First-principles data

Formula & Space group & Case & Functional & Remark & Result \\
\hline
amorphous Si89B11 oxynitride with 62% N & - & - & r2SCAN with HSE06's shift & a learned potential made the glass & calculated Tauc gap 4.878 eV; n(633 nm) 1.836 \\
monoclinic K$_{2}$CaAs$_{2}$O$_{7}$ & P2$_{1}$/c & - & DFT (r2SCAN) & - & electron effective mass m* 0.53 m0 \\
trigonal KAgSeF$_{6}$ & P312 & - & r2SCAN shifted to the HSE06 gap & - & threshold energy for direct absorption of 1 per micrometer 5.55 eV; calculated energy difference ΔE (absorption onset minus band gap) 0.14 eV; threshold energy for direct absorption of 10 per micrometer 5.71 eV; linear absorption coefficient (direct transitions, 589 nm) 0.00 per μm; theoretical maximum power conversion efficiency of a 0.5 μm thick solar cell from direct absorption 0.0 % \\
Sc2S3 & P-3m1 & at 600 K & r2SCAN+rVV10 & - & lattice heat conductivity 3.3 W/(m·K); phonon thermal conductivity of the isotopically pure crystal 3.4 W/(m·K); lattice thermal conductivity κ$_{L}$ for 100 nm grains 2.6 W/(m·K); lattice component of thermal diffusivity 1.8 mm²/s; ρc_v 1.87 MJ/(m³ K); heat-capacity-weighted mean anharmonic linewidth relative to frequency (%) 3.5 \\
monoclinic Mn$_{3}$Pd$_{2}$Au$_{6}$ & C2/m & - & DFT (r2SCAN) & - & V/N 17 A^3/atom \\
rhombohedral NbW$_{2}$Fe$_{9}$ & R-3m & - & DFT (r2SCAN) & - & plasma energy 2.82 eV; rms Fermi velocity ⟨v_F²⟩^(1/2) 2.06 ×10⁵ m/s; product of resistivity and mean free path 14.7 ×10⁻¹⁶ Ω m²; ω$_{p}$,min 2.76 eV; Drude plasma energy (maximum over directions) 2.85 eV; product of resistivity and electron mean free path along the most favourable axis 14.6 ×10⁻¹⁶ Ω m² \\
MgNiMnF6 & P-31c & - & r2SCAN+U & - & electron effective mass m* 17.00 m0 \\
hexagonal Ti$_{3}$GaN$_{2}$ & P6$_{3}$/mmc & Zr atom occupying a Ti lattice site (Zr$_{\mathrm{Ti}}$) (3-fold site), substituted fraction x = 1/24 & DFT (r2SCAN) & - & density of states within about 0.4 eV of the Fermi energy 0.471 states/eV per atom \\
trigonal HfZrSSe$_{3}$ & P3m1 & Sb atom occupying a S lattice site (Sb$_{\mathrm{S}}$) (next to 3 Zr), substituted fraction x = 1/6 & r2SCAN+D3(BJ) & doubtful & unit cell dimension c 24.39 angstrom \\
tetragonal RhCuPt$_{3}$ & I4mm & - & hybrid DFT (HSE06) & - & density of states within about 0.2 eV of the Fermi energy 0.397 states/eV per atom \\
orthorhombic BeHgC$_{2}$N$_{4}$ & C222 & - & DFT-LDA & doubtful: it includes the strain energy of another functional's geometry & formation energy from the elements -0.2 eV/atom \\
P-43m Cu3NbSe4(110) on Fd-3m Mg2GeO4(110) & - & - & r2SCAN+rVV10 & - & separation work 1.32 J m-2; minimum interfacial distance 1.79 angstrom; interface dipole 0.69 eV \\